DFT (r2SCAN) run on C1 Mn2 Zn1 [P63/mmc] finished: reflectivity (450 nm) = 46 %, reflectivity (550 nm) = 48 %, reflectivity (633 nm) = 53 %, reflectivity (650 nm) = 53 %